First-principles data

| compound | space group | case | theory | remark | result |
|---|---|---|---|---|---|
| Al2PdPtZr2 | P-6m2, hexagonal | in the unit cell of Zr2PtPdGa2 | DFT-LDA | - | N(E) within ~0.2 eV of E_F 0.604 states/eV per atom |
| AuNb2C | P63/mmc, hexagonal | biaxially strained by +3% in the (11-20) plane, cell otherwise fixed | MS-B86bl | - | N(E) within ~0.2 eV of E_F 0.556 states/eV per atom |
| Ti2CdN | Cmcm | - | optB88-vdW | - | N(E) within ~0.2 eV of E_F 0.756 states/eV per atom |
| In4SbP3 | Pm-3m, cubic | - | AM05+SOC | - | N(E) within ~0.2 eV of E_F 0.568 states/eV per atom |
| Y2S | P4/nmm, tetragonal | in the unit cell of Sc2S | HSE06 hybrid DFT | - | N(E) within ~0.2 eV of E_F 0.365 states/eV per atom |
| NiAs-type CuSn | - | biaxially strained by +2% in the (0001) plane, cell otherwise fixed | HSE06 hybrid DFT | - | N(E) within ~0.2 eV of E_F 0.275 states/eV per atom; mean Fermi velocity ⟨v_F⟩ 13.24 10⁵ m/s; strain-induced change in total energy 9.223 meV atom⁻¹; ⟨σ_∥⟩ (tension positive) 3.653 GPa |
| PbInNb | Cmcm, orthorhombic | in the unit cell of NbInSn | r2SCAN meta-GGA | - | N(E) within ~0.2 eV of E_F 0.339 states/eV per atom |
| GaNi2Y2 | Immm, orthorhombic | - | HISS | - | N(E) within ~0.2 eV of E_F 0.388 states/eV per atom |
| Ag4Pd4Mg | I4/mmm, tetragonal | - | vdW-DF2 | - | N(E) within ~0.2 eV of E_F 0.326 states/eV per atom |
| Ag7Ge | Fm-3m, cubic | biaxially strained by -0.5% in the (001) plane | TPSS | - | N(E) within ~0.2 eV of E_F 0.278 states/eV per atom |
| ZrAl | P-3m1, trigonal | - | AM05 | - | N(E) within ~0.2 eV of E_F 0.763 states/eV per atom; mean Fermi velocity ⟨v_F⟩ 4.059 10⁵ m/s |
| Sc2TeS | R3m, rhombohedral | (11-20) face, 7.5 Å thick film | HSE06 hybrid DFT | - | N(E) within ~0.2 eV of E_F 0.419 states/eV per atom |
| Cd2HfZn3 | P4/mmm | on the lattice of Mg2HfZn3 | mBEEF | - | N(E) within ~0.2 eV of E_F 0.290 states/eV per atom |
| diiron silicide | P-3m1, trigonal | biaxially strained by +1% in the (0001) plane | HISS | - | N(E) within ~0.2 eV of E_F 0.202 states/eV per atom; spin polarization ratio near the Fermi energy -14.74 %; largest atomic spin magnetic moment 3.157 μ_B |
| AlCuIrZr | F-43m, cubic | - | DFT-LDA | - | N(E) within ~0.2 eV of E_F 0.705 states/eV per atom; mean Fermi velocity ⟨v_F⟩ 3.491 10⁵ m/s |
| NbHfF6 | Fm-3m, cubic | - | TASK | doubtful: a missing or small moment may come from starting with too little spin, or none | N(E) within ~0.2 eV of E_F 1.438 states/eV per atom |